{"formula": "MgTi(BO3)2", "sg": "R-3", "xc": "r²SCAN+U", "unit-cell volume (hexagonal axes, 30 atoms) [Å³]": 273.3, "volume per atom [Å³]": 9.110}
{"formula": "Mg-Ti-Pt compound MgTiPt6", "sg": "P4/mmm, tetragonal", "xc": "SevenNet-0 (machine-learned potential)", "cell volume [Å³]": 124.3, "number of atoms in the cell": 8}